Calculated properties

We ran strained cells' stresses (r²SCAN+rVV10) on ZnMg3Te4 (space group I-42m, #121) (temperature: 600, bands: hse06, carriers: electrons, doping: 19) and found that its longitudinal modulus used as AMSET input is 62 GPa. We ran strained cells' stresses (r²SCAN+rVV10) on hexagonal GeSb2Te4 (temperature: 600, bands: hse06, carriers: holes, doping: 19) and found that its longitudinal modulus used as AMSET input is 64 GPa. We ran strained cells' stresses (r²SCAN+rVV10) on Bi2BaLi6Te (space group R3m, #160) (temperature: 600, bands: hse06, carriers: electrons, doping: 19) and found that its longitudinal modulus used as AMSET input is 57 GPa. We ran DFT (r2SCAN) on Ga2SiS (space group I-42d, #122) (temperature: 600, carriers: holes, doping: 19) and found that its longitudinal modulus used as AMSET input is 124 GPa. We ran strained cells' stresses (r²SCAN) on ZnMgAsI (space group P-3m1, #164) (temperature: 900, bands: hse06, carriers: electrons, doping: 19) and found that its longitudinal modulus used as AMSET input is 41 GPa. When ZnGeAsP (space group I212121) is calculated with strained cells' stresses (r²SCAN+rVV10), the longitudinal modulus used as AMSET input is 145 GPa.